Calculated properties

Crystal & Space group & Functional & Result \\
\hline
orthorhombic Ca$_{2}$Si & - & r2SCAN & unit cell volume (12 atoms) 331.7 Å³; volume per atom 27.64 Å³ \\
MgGeS2 & R-3m & AM05 & unit cell volume (hexagonal axes, Z = 3) 228.3 Å³; volume per atom 19.02 Å³ \\
rhombohedral Be$_{3}$AlPSe$_{3}$ & R3m, no. 160 & HSE06 & unit cell volume (hexagonal axes) 433.7 Å³; number of atoms in the cell 24 \\
NaPb12WS14 & R-3 & r2SCAN+rVV10 & unit cell volume (hexagonal axes, Z = 3) 2129 Å³ \\
MgAl2P2 & P63/mmc & r2SCANh & unit cell volume (Z = 2) 193.2 Å³ \\
Ni3InGa2 & P212121 & PBEsol & unit cell volume (24 atoms) 318.7 Å³ \\
monoclinic Mg$_{2}$ZnC$_{3}$N$_{6}$ & C2/m, no. 12 & BEEF-vdW & unit cell volume (24 atoms) 269.2 Å³ \\
monoclinic Rb$_{3}$Tl$_{3}$CuCl$_{8}$ & C2/m, no. 12 & r2SCAN+U+rVV10 & unit cell volume (Z = 2) 1012 Å³ \\